First-principles data

Task: estimate the r²SCAN result for BiTi₈O₇ (space group Cmmm).
Answer: total spin moment M_spin with spin–orbit coupling (SOC) 0.95 μB per formula unit